Compound	Space group	Method	Magnetic moment per atom [μ_B/atom]
GaIrO6Sr2	P21/c	r2SCAN meta-GGA	0.00
C6FeK2MnN6	Fm-3m	GGA-PBEsol	0.06
La5Zn3	P4/mmm	r2SCAN meta-GGA	0.18
BaAg2Ge2	I4/mmm	r2SCAN meta-GGA	0.00